Simulation summary

Calculations on La3Te4 (space group I-43d) with r2SCAN+rVV10 yield a plasma frequency ωp of 2.06 eV, an RMS Fermi velocity of 2.37 ×10⁵ m/s and a λ × ρ0 of 29.1 ×10⁻¹⁶ Ω m².

With r2SCAN, we obtain for orthorhombic Sn2Au8Pd (space group Immm) a plasma frequency ωp of 5.60 eV, an RMS Fermi velocity of 8.18 ×10⁵ m/s, a λ × ρ0 of 13.3 ×10⁻¹⁶ Ω m², a lowest Drude plasma frequency of 4.96 eV, a maximum plasma energy ħω_p of 5.94 eV and a best-axis ρλ of 12.0 ×10⁻¹⁶ Ω m².

Calculations on orthorhombic Cu2NiHf3 (space group Cmmm) with r2SCAN yield a plasma frequency ωp of 4.22 eV, an RMS Fermi velocity of 3.32 ×10⁵ m/s, a λ × ρ0 of 10.1 ×10⁻¹⁶ Ω m², a lowest Drude plasma frequency of 4.14 eV, a maximum plasma energy ħω_p of 4.34 eV and a best-axis ρλ of 9.53 ×10⁻¹⁶ Ω m².

Calculations on Ti6RhTe2 (space group P-62m) with r2SCAN yield a plasma frequency ωp of 2.81 eV, an RMS Fermi velocity of 2.59 ×10⁵ m/s, a λ × ρ0 of 17.2 ×10⁻¹⁶ Ω m², a lowest Drude plasma frequency of 1.63 eV, a maximum plasma energy ħω_p of 4.28 eV and a best-axis ρλ of 7.53 ×10⁻¹⁶ Ω m².

With r2SCAN, we obtain for cubic Al12TiMg16 (space group I-43m) a plasma frequency ωp of 3.47 eV, an RMS Fermi velocity of 4.47 ×10⁵ m/s, a λ × ρ0 of 21.7 ×10⁻¹⁶ Ω m² and a current spin polarization of -21 %.

Calculations on YMgNi2Ge2 (space group P-3m1) with r2SCAN yield a plasma frequency ωp of 5.21 eV, an RMS Fermi velocity of 5.91 ×10⁵ m/s, a λ × ρ0 of 10.9 ×10⁻¹⁶ Ω m², a lowest Drude plasma frequency of 3.97 eV, a maximum plasma energy ħω_p of 5.73 eV and a best-axis ρλ of 9.15 ×10⁻¹⁶ Ω m².

With r2SCAN, we obtain for orthorhombic Mo6W3VNb2 (space group Immm) a plasma frequency ωp of 6.65 eV, an RMS Fermi velocity of 8.04 ×10⁵ m/s, a λ × ρ0 of 9.49 ×10⁻¹⁶ Ω m², a lowest Drude plasma frequency of 6.46 eV, a maximum plasma energy ħω_p of 6.85 eV and a best-axis ρλ of 8.82 ×10⁻¹⁶ Ω m².

With r2SCAN, we obtain for cubic In2Y6O (space group Fm-3m) a plasma frequency ωp of 2.24 eV, an RMS Fermi velocity of 2.61 ×10⁵ m/s, a λ × ρ0 of 27.2 ×10⁻¹⁶ Ω m² and a current spin polarization of 44 %.

Calculations on rhombohedral La8Sb3Te4Se (space group R-3m) with r2SCAN+rVV10 yield a plasma frequency ωp of 3.27 eV, an RMS Fermi velocity of 5.26 ×10⁵ m/s, a λ × ρ0 of 25.5 ×10⁻¹⁶ Ω m², a lowest Drude plasma frequency of 3.14 eV, a maximum plasma energy ħω_p of 3.34 eV and a best-axis ρλ of 24.6 ×10⁻¹⁶ Ω m².

Calculations on L12 PtNi3 (space group Pm-3m) with r2SCAN yield a plasma frequency ωp of 6.74 eV, an RMS Fermi velocity of 3.92 ×10⁵ m/s, a λ × ρ0 of 5.79 ×10⁻¹⁶ Ω m² and a current spin polarization of 30 %.

With r2SCAN+U+rVV10, we obtain for rhombohedral PdNiF2 (space group R-3m) a plasma frequency ωp of 3.10 eV, an RMS Fermi velocity of 2.33 ×10⁵ m/s, a λ × ρ0 of 17.5 ×10⁻¹⁶ Ω m², a lowest Drude plasma frequency of 0.09 eV, a maximum plasma energy ħω_p of 3.80 eV and a best-axis ρλ of 11.7 ×10⁻¹⁶ Ω m².

With r2SCAN, we obtain for monoclinic Al2Zn3Ag8 (space group C2/m) a plasma frequency ωp of 5.27 eV, an RMS Fermi velocity of 8.34 ×10⁵ m/s, a λ × ρ0 of 15.9 ×10⁻¹⁶ Ω m², a lowest Drude plasma frequency of 4.93 eV, a maximum plasma energy ħω_p of 5.77 eV and a best-axis ρλ of 13.8 ×10⁻¹⁶ Ω m².

With r2SCAN, we obtain for orthorhombic NiMg5 (space group Pmma) a plasma frequency ωp of 5.10 eV, an RMS Fermi velocity of 7.01 ×10⁵ m/s, a λ × ρ0 of 14.0 ×10⁻¹⁶ Ω m², a lowest Drude plasma frequency of 5.02 eV, a maximum plasma energy ħω_p of 5.22 eV and a best-axis ρλ of 13.6 ×10⁻¹⁶ Ω m².

Calculations on ReB2-type WB2 (space group P63/mmc) with r2SCAN yield a plasma frequency ωp of 3.50 eV, an RMS Fermi velocity of 6.56 ×10⁵ m/s, a λ × ρ0 of 27.5 ×10⁻¹⁶ Ω m², a lowest Drude plasma frequency of 2.93 eV, a maximum plasma energy ħω_p of 4.42 eV and a best-axis ρλ of 18.0 ×10⁻¹⁶ Ω m².

With r2SCAN, we obtain for Ti2WP2 (space group P4/mbm) a plasma frequency ωp of 4.62 eV, an RMS Fermi velocity of 4.91 ×10⁵ m/s, a λ × ρ0 of 11.8 ×10⁻¹⁶ Ω m², a lowest Drude plasma frequency of 4.51 eV, a maximum plasma energy ħω_p of 4.83 eV and a best-axis ρλ of 9.88 ×10⁻¹⁶ Ω m².

Calculations on cubic FeCu6GeS8 (space group F-43m) with r2SCAN yield a plasma frequency ωp of 2.30 eV, an RMS Fermi velocity of 2.88 ×10⁵ m/s, a λ × ρ0 of 31.3 ×10⁻¹⁶ Ω m² and a current spin polarization of 96 %.